First-principles data

Compound & Symmetry & Functional & Remark & Result \\
\hline
NbO(AsO$_4$) & P4/n & r²SCAN+D4 & - & total magnetic moment per formula unit 0.00 μB \\
VH$_4$O$_2$Cl$_2$ & C2/m & DD-r²SCANH & not the ground state & net moment 3.00 μB/formula unit \\
Zr$_2$Cr$_3$Ir & Cmcm & r2SCAN meta-GGA & - & total magnetic moment 1.90 μB per formula unit \\
AcCdTl & P6$_3$mc & DFT (PBE) & - & total magnetic moment 0.00 μB per formula unit \\
NaBiTi2O6 & R3 & r²SCANh & - & net magnetic moment 0.00 μB/formula unit \\
K$_2$PbIn$_2$O$_6$ & C2/m & r2SCAN meta-GGA & - & total spin moment 0.00 μB/formula unit \\
HfZr2 & C2/m & r2SCAN meta-GGA & - & net magnetic moment 0.00 μB/formula unit \\
KNaSi$_2$O$_5$ & P$\bar{1}$ & r²SCAN+rVV10 & - & magnetic moment 0.00 μB per formula unit \\
VIn$_3$O$_6$ & R3 & PBE+U & other calculations of this phase find no net moment & magnetic moment 2.0 μB per formula unit \\
CoPt2Cu & P-6m2 & r2SCAN meta-GGA & another spin order may be lower & total magnetic moment per formula unit 2.51 μB \\
RaBeCl4 & I41/a & DFT (PBEsol) & - & total spin moment 0.00 μB/formula unit \\
FePt$_4$Co$_4$ & I4/mmm & DFT (PBEsol) & another spin order may be lower & magnetic moment 11.53 μB/formula unit \\
Ti$_3$VSe$_6$ & R$\bar{3}$ & r2SCAN meta-GGA & - & net moment per formula unit 1.03 μB \\
MgZnSc6Ti8N16 & P222 & r2SCAN meta-GGA & - & net magnetisation per formula unit 0.00 Bohr magnetons \\
BiCo2GaO5 & Pca21 & HSE06+D3 & - & net moment 0.00 μB/formula unit \\
Ta$_2$VCu & P4$_2$/mmc & HSE06 hybrid DFT & another spin order may be lower & total spin moment 2.36 μB per formula unit \\